tetragonal YLa2As3 in I4/mmm, no. 139 was studied in r²SCAN+rVV10, where its wavelength of the dip in R(λ) equals 520 nm and its reflectance at the dip equals 32 %.
Within v2-sregTM, hexagonal SnTaSe2 in P-6m2, no. 187 (-1.5% uniaxial strain along [1-100]) is found to have a calculated VBM–CBM gap of 0.00 eV.
cubic InZn2Sr in F-43m, no. 216 (on the lattice of SrMg2In) was studied in LDA, where its calculated VBM–CBM gap equals 0.00 eV.
Within r2SCAN, orthorhombic CoSbP in Pbca, no. 61 is found to have an energy spacing of the two uppermost valence bands of 0.11 eV.
The (110) surface of RuCo4Ni3 in Pmm2 (6.1 Å film) was studied in r2SCAN, where its near-Fermi-level density of states (DOS, window half-width ≈ 0.2 eV) equals 0.869 states/eV per atom, its spin polarisation in the vicinity of the Fermi level equals -67.73 % and its largest single-site spin moment (m_max) equals 2.092 Bohr magnetons.
Within r2SCAN, orthorhombic Au3NiY2 in Pmm2, no. 25 is found to have an interband part of Im ε(ω) at a photon energy of 3 eV of 8.2 and an interband part of Im ε(ω) at a photon energy of 5 eV of 6.2.
Within r2SCAN, orthorhombic Ni6MoNb in Pmm2, no. 25 is found to have a magnitude of the Mo quadrupole coupling constant of 1.55 MHz and a highest Mo NQR frequency of 0.424 MHz.
Within r²SCAN+rVV10, monoclinic SnHgK2I4 in C2/m, no. 12 is found to have a me*[010] of 0.25 m0, an effective mass mn* for electrons 6° away from [10−1] of 2.4 m0 and an effective mass mn* for electrons 18° away from [101] of 6.2 m0.
Within r²SCAN+U, monoclinic Na3CrCO7P in P21/m, no. 11 is found to have a magnetic moment of 0.00 μ_B/atom.
Within derived from HSE06, and from the study of a defect (r²SCAN, against HSE06's band edges), Na on Sr's site in Sr10PbBi4HfO24 in P-1 is found to have an impurity acceptor level depth, measured from the closest band edge of 1.04 eV.
chrysene (C18H12) (at 1 GPa) was studied in rVV10, where its conduction-band effective mass equals 1.14 m0.
Within r²SCAN+U, monoclinic TiCoY2O6 in P21/c, no. 14 (at 600 K) is found to have a cutoff frequency for 50% of the phonon heat transport in 100 nm grains of 76 1/cm and a cutoff frequency for 90% of the phonon heat transport in 100 nm grains of 270 1/cm.
monoclinic MnZr2Si2 in C2/m, no. 12 was studied in r2SCAN, where its single-crystal elastic constant C11 equals 226 GPa, its single-crystal elastic constant C12 equals 89.6 GPa, its single-crystal elastic constant C13 equals 72.6 GPa, its single-crystal elastic constant C22 equals 219 GPa, its single-crystal elastic constant C23 equals 82.2 GPa and its single-crystal elastic constant C33 equals 282 GPa.
Within HSE06, F on O's site next to interstitial H in α-Al2O3 in R-3c (remark: a lower state of F_O–H_i(+3) may be missing) is found to have a binding energy Eb (Fermi energy at the valence band edge, energy released on pairing) of -0.01 eV.
tetragonal AlRu3Ta4 in P4/mmm, no. 123 was studied in PET-OMAD-S (machine-learned potential), where its minimum optical phonon frequency ω_min at the Γ point (imaginary modes negative) equals 55.28 1/cm.
Within PET-MAD-S 1.6 (machine-learned potential), monoclinic Ac4Se3STe2 in Cm, no. 8 (-0.5% uniaxial strain along [010]) is found to have a volume per atom of 35.5 Å³/atom.